DFT results

Ga4SnO8 [C2/m]
functional: r²SCAN + SOC
band gap E$_g$ including spin-orbit coupling (r2SCAN): 2.91 eV